Simulation summary

CaIr2B2 (Fddd, orthorhombic), holes; r2SCAN+SOC (remark: The undoped crystal's own electrons and holes change the coefficient by 10 μV/K or more up to 10²¹ per cm³ at 300 K, up to 10²¹ at 600 K and up to 10²¹ at 900 K, and the second set's often at heavier doping and lower temperature too. Those values hang on the overlap, and on giving electrons and holes the same relaxation time. r2SCAN can close a real gap. HSE06 gives these bands no gap); highest power factor over relaxation time (300 K) 3.5 ×10¹⁰ W/(m K² s); highest power factor over relaxation time (600 K) 11 ×10¹⁰ W/(m K² s); highest power factor over relaxation time (900 K) 19 ×10¹⁰ W/(m K² s)
Bi4MgTe7(10-12) surface (P-3m1, trigonal); r2SCAN+rVV10; surface energy 0.47 J/m2
C16H12FNO3 (P-1, triclinic); r2SCAN+rVV10; electron density of states mass 6.5 m_e; effective density of conduction states at 300 K 4.2e+20 per cm³; distance to the next conduction band 0.12 eV; hole mass 17 m_e; hole density of states mass 9.5 m_e; effective density of valence states at 300 K 7.3e+20 per cm³
C8H17BrN2 (P2_1, monoclinic); r2SCAN+rVV10; elastic constant (C11) 20.6 GPa; elastic constant (C12) 10.5 GPa; elastic constant (C13) 9.8 GPa; elastic constant (C22) 20.1 GPa; elastic constant (C23) 11.7 GPa; elastic constant (C33) 15.0 GPa
MoTe2 (0001) (P6_3/mmc)/Sr3P2O8 (0001) (R-3m) stack; r2SCAN+rVV10 with HSE06 band edges; valence offset (film less substrate) 0.71 eV; conduction offset (film less substrate) -5.61 eV
Rb8Zn8Mo12O47(O2) (P1, triclinic); DFT-r2SCAN; bulk modulus 34 GPa
Y2NiIn8 (P4/mmm, tetragonal); DFT-r2SCAN; elastic constant (C11) 116 GPa; elastic constant (C12) 40.0 GPa; elastic constant (C13) 46.3 GPa; elastic constant (C33) 113 GPa; elastic constant (C44) 23.6 GPa; elastic constant (C66) 36.5 GPa
rhombohedral YOF, Fe at an interstitial site, growth conditions giving the lowest defect formation energy; r2SCAN with HSE06 band edges (remark: further charges may be stable); formation energy with Fermi level in mid gap 3.46 eV
La2ZnO4 (Pnma); the study of doping limits (r2SCAN, against HSE06's band edges); n-type doping limit below the conduction-band bottom 0.919 eV; p-type doping limit above the valence-band top 1.10 eV
TiNi4Al3 (P4/mmm, tetragonal); DFT-r2SCAN; plasma frequency 4.92 eV; rms Fermi velocity 4.62 ×10⁵ m/s; resistivity times mean free path 9.60 ×10⁻¹⁶ Ω m²; lowest plasma frequency 4.70 eV; highest plasma frequency 5.02 eV; resistivity times mean free path along best axis 9.48 ×10⁻¹⁶ Ω m²
AgInTe2 (P2_1, monoclinic); DFT (LDA); calculated band gap 0.00 eV [experiment: AgInTe2 (chalcopyrite, I-42d): band gap = 0.96 eV]
SrGa2O4(010) surface (P2_1/c, monoclinic), O termination above 2 O, from the bulk band edges; DFT-r2SCAN; surface ionization energy 7.20 eV
SrCuO2, thin film exposing the (100) face, thickness of about 9 Å, with substitution of the outermost Cu by Ni; DFT-r2SCAN; density of states within about 0.2 eV of the Fermi level 0.232 states/eV per atom; spin polarisation near the Fermi level 18.42 %; largest spin moment on one atom 1.329 μB
Ti3TaMn2 (P4/mmm, tetragonal); DFT-r2SCAN; unscreened plasma energy of free electrons 4.82 eV; least unscreened plasma energy over polarisations 3.05 eV; lowest plasmon 10.86 eV; sunlight absorbed by an opaque piece 41 %; daylight through a 10 nm film 21 %; width of hyperbolic range 0.00 eV
TiMnSb (Pnma, orthorhombic); DFT-r2SCAN; resistivity times mean free path along worst axis 81.6 ×10⁻¹⁶ Ω m²; spin polarisation of current -57 %
SrHgAl2Br8 (R-3); r2SCAN+rVV10; mean Bader basin volume (Sr) 20.1 Å³; mean Bader basin volume (Hg) 42.1 Å³; mean Bader basin volume (Al) 5.4 Å³; mean Bader basin volume (Br) 40.3 Å³
Ba5In5Si (P-6m2, hexagonal); DFT-r2SCAN; mean Bader basin volume (Ba) 32.4 Å³; mean Bader basin volume (In) 33.4 Å³; mean Bader basin volume (Si) 60.3 Å³
beta-Y2Si2O7(111) surface (C2/m, monoclinic), O termination above YO; DFT-r2SCAN; outer atoms move out from slab middle (O) -0.28 Å
Li3AlH6 (R-3, rhombohedral); DFT-HSE06; calculated band gap 4.70 eV
CdHgZnSe3 (Pmm2, orthorhombic); DFT-PBEsol; lowest optical phonon at the zone centre (negative if imaginary) 23.22 cm⁻¹; mean lattice thermal conductivity at 300 K 1.763 W/(m K); mean lattice thermal conductivity at 300 K with a single isotope of each element 1.774 W/(m K)
LaRhPdAu (Pmmm, orthorhombic); DFT-r2SCAN; states at Fermi level with spin-orbit coupling 0.38 per eV per atom
RbK3Zn2Pb2 (Pm, monoclinic); DFT-r2SCAN; electrons per atom (filled shells, Rb 4p) 6.0; band centre from the valence band top (filled shells, Rb 4p) -12.62 eV; electrons per atom (filled shells, K 3p) 6.0; band centre from the valence band top (filled shells, K 3p) -15.47 eV; electrons per atom (filled shells, Zn 3d) 10; band centre from the valence band top (filled shells, Zn 3d) -7.18 eV
K3Al2(AsO4)3 (Pna21); r2SCAN shifted to the HSE06 gap; onset of direct absorption at 1 per μm 6.12 eV; calculated onset above band gap 0.75 eV; onset of direct absorption at 10 per μm 7.24 eV; direct absorption at 589 nm 0.00 per μm; efficiency of an ideal solar cell 0.5 μm thick by direct absorption 0.0 %
MgGa2O4 (R3m, rhombohedral); DFT-r2SCAN (remark: signs depend on the cell's orientation); second-harmonic coefficient (d33) 1.58 pm/V; second-harmonic coefficient (d22) 1.24 pm/V; second-harmonic coefficient (d31) -0.50 pm/V